Calculated properties

r2SCAN meta-GGA gives Y3NiPt8 (Cm) a N(E_F) of 0.59 per eV per atom.
r2SCAN meta-GGA predicts that amorphous hafnium aluminum zirconium oxynitride (Hf0.71Al0.19Zr0.1O1.339N0.378) (remark: a learned potential made the glass) has a static dielectric constant ε_0 of 20.207.
r2SCAN meta-GGA gives PdIrY2Si4 (Amm2) a mean Bader charge on yttrium atoms of 1.74 e, a mean Bader charge on iridium atoms of -2.62 e, a mean Bader charge on palladium atoms of -1.49 e and a mean Bader charge on silicon atoms of 0.16 e.
PET-OMat-S (machine-learned potential) gives ordered Mg0.4Hg0.4Zn0.2S (Cm) a Hill shear modulus of 19.83 GPa, a Young's modulus (Voigt–Reuss–Hill average) of 53.10 GPa, a ν_H of 0.339, a longitudinal sound velocity v_l (polycrystalline) of 4.161 km s⁻¹, a shear sound speed (polycrystalline) of 2.055 km s⁻¹ and a Debye temperature derived from elastic moduli of 238.5 K.
r²SCAN+rVV10 with HSE06 band edges gives Co at the Cd position (Co_{Cd}) in CdS (P63mc) (2b position, fractional coordinates 1/3, 2/3, 0.17) (remark: further charges may be stable) a photoluminescence linewidth at 300 K for recombination of a conduction-band electron with the defect in charge state +1 of 0.25 eV.
r²SCAN+U+rVV10 gives Mn2CuO6 (P-31m) an on-site magnetic moment m_Cu of -0.94 μB, an on-site magnetic moment m_Mn of 2.71 μB and an on-site magnetic moment m_O of -0.36 μB.
r2SCAN meta-GGA gives RhCeAsN (P4/nmm) a heat of formation of -1.27 eV/atom.
HSE06 hybrid DFT gives CuSb2Xe2F16 (P21/c) a calculated bandgap of 4.19 eV.